Simulation summary

orthorhombic La<sub>2</sub>PdAg (space group Amm2, No. 38) | r²SCAN | real part of the dielectric function at 633 nm: -2.9 | imaginary part of the dielectric function at 633 nm: 12
(111) cubic ZnMn<sub>2</sub>Te<sub>4</sub> surface (space group Fd-3m, No. 227), terminated by a half-occupied layer of Mn over Zn | r²SCAN+rVV10 | mean tensile surface stress (τ<sub>11</sub> + τ<sub>22</sub>)/2: -0.3 N/m
tetragonal V<sub>2</sub>Mn<sub>2</sub>Ga (space group I4mm, No. 107) | r²SCAN | perceptual lightness L*: 77 | a* (CIELAB colour): -1 | yellowness (b*): 1 | chroma in the CIE L*a*b* colour space: 1
tetragonal B<sub>2</sub>CTe (space group I-42d, No. 122), at p = 5 GPa | HSE | calculated band gap E<sub>g</sub>: 0.89 eV
orthorhombic RbTl<sub>2</sub>AgBr<sub>4</sub> (space group Cmcm, No. 63) | r²SCAN+rVV10 | silver electric field gradient (V<sub>zz</sub>): -1.68 ×10²¹ V/m² | quadrupole asymmetry parameter for silver: 0.37
MgCdO2 (space group Cm), N on O's site, site 2a at 0.31 0 0.46 | r²SCAN with HSE06 band edges | PL band width W(300 K) for hole capture by the -1 state: 0.44 eV
monoclinic Ca<sub>2</sub>MgPt<sub>2</sub>Al<sub>3</sub> (space group Cm, No. 8) | r²SCAN | C11: 79.6 GPa | C12: 32.8 GPa | C13: 31.0 GPa | C22: 135 GPa | C23: 67.5 GPa | C33: 113 GPa
monoclinic ordered InP<sub>0.8</sub>Sb<sub>0.2</sub> (space group Cm, No. 8), +1% uniaxial strain parallel to [100] | r²SCAN | lowest optical phonon frequency at Γ (imaginary shown as negative): 44.26 1/cm